Q: What does MACE-MPA-0 (machine-learned potential) give for tetragonal Co2PtNi9 (space group P4/mmm)?
A: The unit cell volume (12 atoms) is 136.8 Å³.

Q: What does HSE06 give for monoclinic AgSr2AuO4 (space group C2/m)?
A: The unit cell volume is 250.6 Å³ and the number of atoms in the cell is 16.

Task: estimate the HSE06 result for hexagonal Sn2Te (space group P6_3/mmc).
Answer: unit cell volume 180.0 Å³ and number of formula units Z 2

Q: What does PET-OMAD-S (machine-learned potential) give for In2GaAlSb4 (space group P3m1)?
A: The unit cell volume is 253.3 Å³ and the number of formula units Z is 1.